Simulation summary

crystal  symmetry  case  functional  remark  result  experiment
monoclinic Sr₂Ir₂In₃Sn  Cm, monoclinic  -  DFT-r2SCAN  -  imaginary part of the interband dielectric function at 0.5 eV 50; imaginary part of the interband dielectric function at 0.75 eV 36; imaginary part of the interband dielectric function at 1 eV 24; imaginary part of the interband dielectric function at 1.25 eV 22; imaginary part of the interband dielectric function at 1.5 eV 19; imaginary part of the interband dielectric function at 2 eV 11  -
triclinic C₁₅H₁₄N₂OS  P1̄, triclinic  -  DFT-HSE06  -  calculated band gap Eg 3.6 eV  -
Cu2V2O7  C2/m  -  r2SCAN shifted to the HSE06 gap  -  long-wavelength refractive index 2.13; high-frequency dielectric constant 4.53; refractive index at 589 nm 2.23; long-wavelength birefringence 0.343; 589 nm birefringence 0.400; Abbe number 14  Cu2V2O7 (β, C2/c): refractive index 2.055 (at 589 nm)
SrIrSn2  Cmcm  -  DFT-r2SCAN  -  mean Bader charge on strontium atoms 1.37 e; mean Bader charge on iridium atoms -1.51 e; mean Bader charge on tin atoms 0.07 e  -
sinoite (Si₂N₂O)  -  O_N center  DFT-r2SCAN  -  (+1/−1) defect level above the top of the valence band 3.88 eV  -
monoclinic Sc₈Cu₂In  C2/m, monoclinic  -  DFT-r2SCAN  -  average QTAIM atomic volume of Sc 16.0 Å^3; average QTAIM atomic volume of Cu 32.1 Å^3; average QTAIM atomic volume of In 43.2 Å^3  -
tetragonal BaS₂  I4/mcm, tetragonal  -  r2SCAN+rVV10  -  enthalpy of formation -1.7 eV/atom  -
monoclinic VOF₃  P2₁/c, monoclinic  -  r2SCAN+rVV10  -  wavenumber shift per unit pressure of the highest-lying mode -1.1 cm-1/GPa; Grüneisen parameter γi of the highest-wavenumber mode -0.02; lowest mode Grüneisen constant from 50 cm-1 upwards -0.66; modulus of volume elasticity 21 GPa  -
rhombohedral Yb₄Al₂Sb₂Se₃  R3̄m, rhombohedral  -  DFT-HSE06  -  calculated band gap Eg 0.7 eV  -
rhombohedral BaCuGa₂  R3̄m, rhombohedral  -  DFT-r2SCAN  -  bulk modulus 52 GPa  -
CaAl2O4  P21/m  electrons  HSE06+SOC  -  thermoelectric power at room temperature and a carrier density of 1e+18 cm⁻³ -518 uV/K; thermoelectric power at room temperature and a carrier density of 1e+19 cm⁻³ -334 uV/K; thermoelectric power at room temperature and a carrier density of 1e+20 cm⁻³ -199 uV/K; thermoelectric power at room temperature and a carrier density of 1e+21 cm⁻³ -78 uV/K  -
orthorhombic RbAgSe₄  P2₁2₁2₁, orthorhombic  V_Se center, 4a position with (x, y, z) = (0.13, 0.68, 0.62)  DD-RSH-CAM  further charges may be stable  (+1/0) defect level above the top of the valence band 0.06 eV; (+1/0) defect level below the bottom of the conduction band 2.23 eV; (0/−2) defect level above the top of the valence band 2.07 eV; (0/−2) defect level below the bottom of the conduction band 0.23 eV  -
trigonal SnGe  P3̄m1, trigonal  4 GPa  DFT-HSE06  -  min. optical phonon freq. at Γ (imag. as negative) 31.69 cm⁻¹  -
orthorhombic Ba₂YInS₅  Cmc2₁, orthorhombic  p-type transport  HSE06+SOC  -  peak relaxation-time-normalized power factor at room temperature 5.4 ×10¹⁰ W/(m K² s); peak relaxation-time-normalized power factor at 600 K 15 ×10¹⁰ W/(m K² s); peak relaxation-time-normalized power factor at 900 K 22 ×10¹⁰ W/(m K² s)  -
(011̄5)-oriented rhombohedral SbP surface  R3m, rhombohedral  -  r2SCAN+D4  -  surface formation energy 0.4 J m⁻²  -
tetragonal Fe₃Co₄Rh  P4/mmm, tetragonal  -  DFT-r2SCAN  -  saturation magnetic polarisation Js 2.14 T; spin polarisation P(EF) -64 %  -